First-principles data

When BaAg4Cd (P6/mmm) is calculated with PBEsol, the total spin moment is 0.00 μB/formula unit.
We ran PBE+U on Ag5CoSi2O8 (C2) (remark: another spin order may be lower) and found that its magnetic moment is 3.07 μB/formula unit.
We ran HSE06 on NaReO3 (P21/m) and found that its net moment is 0.00 μB per formula unit.
When Fe3Pd8 (C2/m) is calculated with r2SCAN, the magnetic moment is 12.23 μB per formula unit.
When CsPt2P2 (I4/mmm) is calculated with r2SCAN, the magnetic moment is 0.00 μB/formula unit.
When Sr10Ge6F (I-42m) is calculated with r2SCAN, the net moment per formula unit is 0.69 μB.
When Sc7NCl12 (R-3) is calculated with r²SCAN+rVV10 (remark: the magnetic order is undecided), the net magnetic moment is 0.03 μB per formula unit.
We ran r²SCAN+rVV10 on AgHg2SbF6 (P-31m) and found that its net moment is 0.00 μB/formula unit.